First-principles data

Ag₂CuZr (I4/mmm)
functional: r²SCAN
volume of the unit cell: 137.0 Å³
number of formula units Z: 2
volume per atom: 17.13 Å³

TaMo2BC (Pmc21)
functional: TM
cell volume V: 115.6 Å³
number of formula units Z: 2

FeCoB2 (Pmn21)
functional: r²SCAN
cell volume V: 62.64 Å³
number of atoms in the cell: 8
volume per atom: 7.830 Å³

Hg₂Mg₃S₃Te₂ (R3m)
functional: MACE-MPA-0 (machine-learned potential)
volume of the conventional unit cell (hexagonal axes, 30 atoms): 870.0 Å³

Al₇Cu (Pmmm)
functional: EAM (force field)
conventional cell volume: 128.6 Å³
number of atoms in the cell: 8

GaNaPb₂ (C222₁)
functional: r2SCAN+rVV10
unit cell volume: 468.5 Å³
number of atoms in the cell: 16
volume per atom: 29.28 Å³

SSe₃Zr₄ (Pm-3m)
functional: GGA-PBE
unit-cell volume: 159.7 Å³
number of formula units Z: 1

Al₂HfTi₂Zn₂ (C2/m)
functional: PET-MAD-S 1.6 (machine-learned potential)
unit cell volume (28 atoms): 454.0 Å³
volume per atom: 16.21 Å³

Bi₅O₁₂Ru₂ (C2/m)
functional: r²SCAN
cell volume: 547.2 Å³
number of atoms in the cell: 38

ordered Sn₀.₅Ge₀.₅O₂ (R-3m)
functional: PET-OMat-S (machine-learned potential)
volume of the unit cell (hexagonal axes, 36 atoms): 903.5 Å³

thallous fluoride (TlF) (F-43m)
functional: r²SCAN
unit cell volume (Z = 4): 218.4 Å³
volume per atom: 27.30 Å³

Ni3PdGa8 (Pm-3m)
functional: GGA-PBEsol
volume of the unit cell: 183.9 Å³
number of atoms in the cell: 12
volume per atom: 15.32 Å³

AuCs₂CuI₆ (I4/mmm)
functional: GGA-PBEsol
unit cell volume: 763.6 Å³
number of formula units Z: 2

KLu₂NbO₆ (R3)
functional: r²SCAN
volume of the unit cell (hexagonal axes): 421.3 Å³
number of formula units Z: 3
volume per atom: 14.04 Å³

HfNbSi₆Ta (P2)
functional: MACE-MPA-0 (machine-learned potential)
cell volume: 135.6 Å³
number of atoms in the cell: 9
volume per atom: 15.06 Å³

Bi2ScAlO6 (P4/mmm)
functional: revPBE
cell volume: 124.7 Å³
number of atoms in the cell: 10